Calculated properties

| Compound | Space group | Theory | Remark | κ_L,max/κ_L,min at 300 K (HSE06, BTE) | Lowest principal lattice thermal conductivity (LTC) at 300 K from an HSE06 phonon BTE calculation [W/m·K] | Tr(κ_ph)/3 at 300 K at the HSE06 level [W/m·K] |
|---|---|---|---|---|---|---|
| Ni3(AsO4)2 | Cmce | Boltzmann equation in the hybrid HSE06 | without scattering by spins | 1.33 | 10.96 | 12.74 |